First-principles data

orthorhombic Cu2 O5 Tm2 (Pna21) by r²SCAN+U => conventional cell volume (Z = 4) 451.1 Å³
trigonal Au3 Rb5 (P3m1) by PET-OMAD-S (machine-learned potential) => unit cell volume 421.4 Å³, number of formula units Z 1
monoclinic C15H21NO3 (P21) by r²SCAN+rVV10 => cell volume 639.2 Å³, number of formula units Z 2
tetragonal F2 Sr1 (P4/nmm) by HISS => volume of the conventional unit cell 90.54 Å³, number of formula units Z 2